formula, symmetry, system, theory, result
triclinic C15H17N5O2, P-1, -, r²SCAN+rVV10, distance to the next valence band 0.09 eV
rhombohedral CdIn2SiO6, R3, +0.75% biaxial strain in the (0001) plane, PBEsol, static permittivity 15.2
orthorhombic CdZnS2, Pmc21, "Al-for-Zn substitution, in the growth that favours it most", r²SCAN with HSE06 band edges, formation energy with Fermi level at valence band top (charge +1) -1.87 eV; formation energy with Fermi level at valence band top (charge 0) 0.72 eV
monoclinic CsSb (cesium monoantimonide), P21/c, (001) surface, r²SCAN+rVV10, surface energy 0.22 J/m2
BiMnVO5, P-1, -, r²SCAN+U, percent change of axes for 1 percent of volume (a) 0.33; percent change of axes for 1 percent of volume (b) 0.29; percent change of axes for 1 percent of volume (c) 0.35
Sr2TiPbO6, Fm-3m, -, PBEsol, bulk modulus 153 GPa
Sc3Zn2Si4, C2/m, -, SevenNet-l3i5 (machine-learned potential), volume 17.0 Å³/atom
trigonal ScGa4AlN6, P3m1, -, PBEsol, mean electron mass 0.21 m_e